* K3O6Sr2U [C2/m, no. 12]: r²SCAN+U formation energy -2.79 eV per atom
* Re2Zr [P6_3/mmc, no. 194]: AM05 (remark: doubtful: it includes the strain energy of another functional's geometry) formation energy -0.34 eV per atom